{"formula": "YCrNbO6", "sg": "Pna21", "xc": "r2SCAN+U", "unit cell volume (Z = 4) [Å³]": 410.4}
{"formula": "rhombohedral Sb2Se3", "sg": "R-3m", "xc": "PBE+D3(BJ)", "unit cell volume (hexagonal axes) [Å³]": 393.0, "number of formula units Z": 3, "volume per atom [Å³]": 26.20}
{"formula": "AlPOTe2Se", "sg": "P1", "xc": "DFT-r2SCAN", "unit cell volume [Å³]": 168.5, "number of formula units Z": 1, "volume per atom [Å³]": 28.09}
{"formula": "monoclinic gallium aluminum arsenide Ga2AlAs3", "sg": "No. 8", "xc": "DFT-PBEsol", "unit cell volume [Å³]": 552.2, "number of formula units Z": 4, "volume per atom [Å³]": 23.01}